r2SCAN+rVV10 with HSE06 band edges predicts that Zr on La's site in CaLaAgTe3 (P21/m) has an emission bandwidth at 300 K for hole capture by a center of charge 0 of 0.26 eV.
DFT (r2SCAN) predicts that Mn3Ni4Zr2 (C2/m) has a stiffness matrix element C46 of 8.7 GPa.